{"compound": "Lu2FeGa8", "space_group": "#123", "method": "r²SCAN", "conventional cell volume (11 atoms) [Å³]": 186.9}
{"compound": "FeW3B4", "space_group": "#7", "method": "r²SCAN", "conventional cell volume [Å³]": 160.0, "number of atoms in the cell": 16}
{"compound": "NbCu3", "space_group": "#139", "method": "DFT-LDA", "conventional cell volume [Å³]": 100.3, "number of formula units Z": 2, "volume per atom [Å³]": 12.54}
{"compound": "Heusler Ni2TiGa", "space_group": "Fm-3m", "method": "DFT-LDA", "conventional cell volume [Å³]": 189.9, "number of formula units Z": 4}
{"compound": "Ta4CoC2", "space_group": "#63", "method": "r²SCAN", "conventional cell volume [Å³]": 369.9, "number of atoms in the cell": 28, "volume per atom [Å³]": 13.21}
{"compound": "GeTaO4", "space_group": "Cc", "method": "r²SCAN", "conventional cell volume [Å³]": 562.6, "number of formula units Z": 8, "volume per atom [Å³]": 11.72}
{"compound": "LaMg2TaN4", "space_group": "#121", "method": "r²SCAN", "conventional cell volume (Z = 2) [Å³]": 223.5}
{"compound": "lanthanum scandate", "space_group": "#161", "method": "PET-OMAD-S (machine-learned potential)", "remark": "doubtful", "conventional cell volume (hexagonal axes, Z = 6) [Å³]": 401.9, "volume per atom [Å³]": 13.40}
{"compound": "W2CoNi2Si4", "space_group": "#156", "method": "HSE", "conventional cell volume [Å³]": 123.9, "number of formula units Z": 1}
{"compound": "zinc blende gallium antimonide", "space_group": "#216", "method": "TPSS", "conventional cell volume (8 atoms) [Å³]": 235.2}
{"compound": "rock-salt CaO", "space_group": "Fm-3m", "method": "vdW-DF3-opt1", "conventional cell volume (Z = 4) [Å³]": 108.2}
{"compound": "Sb4AsPS4", "space_group": "#8", "method": "r²SCAN+D3(BJ)", "conventional cell volume (Z = 2) [Å³]": 479.3, "volume per atom [Å³]": 23.96}